Calculated properties

Compound, Space group, System, Theory, Remark, Result, experiment
CsRbAu₂O₄, Amm2, under an applied pressure of 3 GPa, HSE06, -, a 5.986 Å; cell length b 4.358 Å; c-axis length 12.69 Å; ρ 6.785 g/cm³; average nearest-neighbor distance 2.201 Å; d_min(Cs–first shell) 2.845 Å, -
Hf2MnRh, P4/mmm, -1.6% uniaxial strain along [110], r2SCAN, -, a 3.178 Å; c-axis length 6.411 Å; ρ 13.21 g/cm³; average nearest-neighbor distance 2.716 Å; d_min(Mn–first shell) 2.693 Å; longest Mn–neighbour distance in the first coordination sphere 2.737 Å, -
Mg₃PdGa₂Al₃, P6̄2m, -, r2SCAN, doubtful: two programs disagree under PBEsol, a 6.784 Å; c-axis length 4.003 Å, -
SiSe₂, P3̄m1, +0.75% isotropic strain within the (0001) plane, HSE06+D3, -, a 3.484 Å; c-axis length 6.234 Å; ρ 4.714 g/cm³; average nearest-neighbor distance 2.453 Å; d_min(Se–first shell) 2.453 Å; longest Se–neighbour distance in the first coordination sphere 2.453 Å, unstrained SiSe2 (phase not stated): density = 3.665 g/cm³